{"formula": "Zn₂SnHfO₆", "sg": "R3", "xc": "PBEsol", "unit-cell volume (hexagonal axes, 30 atoms) [Å³]": 341.4}
{"formula": "AuAg", "sg": "P6̄m2", "xc": "EAM (force field)", "conventional cell volume [Å³]": 33.69, "number of atoms in the cell": 2}
{"formula": "OsSb₂", "sg": "Pnnm", "xc": "PBEsol", "cell volume V [Å³]": 127.8, "number of atoms in the cell": 6, "volume per atom [Å³]": 21.30}
{"formula": "Ga₄N₃Sb", "sg": "P3m1", "xc": "GFN1-xTB (tight binding)", "cell volume V (Z = 1) [Å³]": 127.7, "volume per atom [Å³]": 15.96}
{"formula": "LaRhGa2Si", "sg": "Imm2", "xc": "r2SCAN", "conventional cell volume [Å³]": 185.9, "number of formula units Z": 2}
{"formula": "Cu5InSb", "sg": "P4/mmm", "xc": "PET-OMat-S (machine-learned potential)", "unit cell volume (Z = 1) [Å³]": 111.6, "volume per atom [Å³]": 15.95}
{"formula": "Mg3ZnSe4", "sg": "I-42m", "xc": "r2SCAN", "cell volume [Å³]": 405.7, "number of atoms in the cell": 16}
{"formula": "W2CoPt9", "sg": "P4/mmm", "xc": "PET-OMat-S (machine-learned potential)", "unit cell volume [Å³]": 183.7, "number of formula units Z": 1}